Simulation summary

CuFe<sub>2</sub>Ti<sub>3</sub>(PO<sub>4</sub>)<sub>6</sub> (No. 1) was studied in HSE, where its calculated smallest valence-to-conduction band separation at the same k-point equals 2.36 eV.
Sr<sub>2</sub>PtInO<sub>6</sub> (No. 14) was studied in HSE, where its calculated smallest valence-to-conduction band separation at the same k-point equals 0.74 eV.
CrB<sub>4</sub>O<sub>6</sub>N (No. 216) was studied in r2SCANh, where its calculated smallest valence-to-conduction band separation at the same k-point equals 4.37 eV, its density ρ equals 3.64 g cm⁻³ and its formation energy with respect to competing phases equals -11 meV/atom.
K<sub>2</sub>Mo<sub>2</sub>O<sub>3</sub>(O<sub>2</sub>)<sub>4</sub>·4H<sub>2</sub>O (No. 2) was studied in HSE, where its calculated smallest valence-to-conduction band separation at the same k-point equals 4.06 eV and its calculated E<sub>g</sub> (with SOC) equals 4.06 eV.
FeSiF6 (#2) was studied in HSE, where its calculated smallest valence-to-conduction band separation at the same k-point equals 4.35 eV.
Ba<sub>4</sub>Ge<sub>3</sub>S<sub>9</sub>Cl<sub>2</sub> (No. 173) was studied in r2SCAN+rVV10, where its calculated smallest valence-to-conduction band separation at the same k-point equals 3.10 eV. Experiment gives it a band gap of 2.91 eV (hexagonal).
Within GW (G₀W₀@r2SCAN), Bi2(SeO3)2(SeO4) (C2/c) is found to have a calculated smallest valence-to-conduction band separation at the same k-point of 5.87 eV, a QP weight at the VBM of 0.77, a quasiparticle residue at the bottom of the conduction band of 0.81, a calculated E<sub>g</sub> (with SOC) of 5.31 eV and a calculated min. direct gap (incl. SOC) of 5.37 eV.
Cs<sub>3</sub>(SH)<sub>2</sub>(SeH) (No. 2) was studied in HSE, where its calculated smallest valence-to-conduction band separation at the same k-point equals 3.94 eV, its calculated E<sub>g</sub> (with SOC) equals 3.86 eV, its density ρ equals 3.04 g cm⁻³ and its formation energy with respect to competing phases equals -1 meV/atom.
Within HSE, Au2B2SeS3 (C2) is found to have a calculated smallest valence-to-conduction band separation at the same k-point of 2.45 eV, a calculated E<sub>g</sub> (with SOC) of 2.10 eV and a calculated min. direct gap (incl. SOC) of 2.36 eV.
Within HSE, YCu<sub>2</sub>ScTe<sub>2</sub>Se<sub>2</sub> (No. 160) is found to have a calculated smallest valence-to-conduction band separation at the same k-point of 1.91 eV, a calculated E<sub>g</sub> (with SOC) of 1.16 eV, a density ρ of 5.55 g cm⁻³ and a formation energy with respect to competing phases of 38 meV/atom.
beryllium sulfide (BeS) (No. 186) was studied in HSE, where its calculated smallest valence-to-conduction band separation at the same k-point equals 5.32 eV and its calculated E<sub>g</sub> (with SOC) equals 4.17 eV. Experimentally, BeS (F-43m) has a band gap of 5.5 eV.
Within GW (G₀W₀@r2SCAN), Pb<sub>3</sub>ZrTi<sub>2</sub>O<sub>9</sub> (No. 25) is found to have a calculated smallest valence-to-conduction band separation at the same k-point of 4.02 eV, a QP weight at the VBM of 0.77, a calculated E<sub>g</sub> (with SOC) of 3.70 eV and a calculated min. direct gap (incl. SOC) of 3.99 eV.
CdInPS (No. 160) was studied in HSE, where its calculated smallest valence-to-conduction band separation at the same k-point equals 1.53 eV, its calculated E<sub>g</sub> (with SOC) equals 1.48 eV, its density ρ equals 4.70 g cm⁻³ and its formation energy with respect to competing phases equals 14 meV/atom.
Within HSE, RbAuPo (Cmcm) is found to have a calculated smallest valence-to-conduction band separation at the same k-point of 2.40 eV and a calculated E<sub>g</sub> (with SOC) of 2.12 eV.
KMgHF<sub>2</sub> (No. 10) was studied in HSE, where its calculated smallest valence-to-conduction band separation at the same k-point equals 6.65 eV.
Within HSE, Sr<sub>2</sub>ScTaS<sub>6</sub> (No. 14) is found to have a calculated smallest valence-to-conduction band separation at the same k-point of 1.73 eV, a calculated E<sub>g</sub> (with SOC) of 1.63 eV and a calculated min. direct gap (incl. SOC) of 1.63 eV.